DFT results

r²SCAN+U predicts that Ti3O5 (space group C2/m) (at 300 K) has a phonon thermal conductivity of 9.0 W/(m K), a κL (isotopically pure) of 9.1 W/(m K), a phonon thermal conductivity κph in grains of size 100 nm of 6.4 W/(m K), a lattice thermal diffusivity αL of 3.2 mm²/s, a constant-volume heat capacity of 2.78 MJ/(m³ K) and a heat-capacity-weighted anharmonic linewidth (% of frequency) of 2.0.

DFT-r2SCAN gives the (01-12) surface of Ti8CN4 (space group R-3m) (ending in Ti4CN2 over Ti4N2) a work function of 3.48 eV.